Computed values

r²SCAN+rVV10 gives the Hf-Nb-Sn compound HfNbSn in I4/mmm, no. 139 a total magnetic moment per formula unit of 0.00 μB.
r2SCAN predicts that Rb2WBr6Cl in I41/amd, no. 141 has a total spin moment of 1.0 μB/formula unit.